tetragonal InSbSc2 (I-4m2) was studied in DFT (r2SCAN), where its unscreened plasma energy of free electrons equals 3.35 eV, its least unscreened plasma energy over polarisations equals 2.63 eV, its lowest plasmon equals 14.23 eV, its sunlight absorbed by an opaque piece equals 47 %, its daylight through a 10 nm film equals 22 % and its width of hyperbolic range equals 0.00 eV.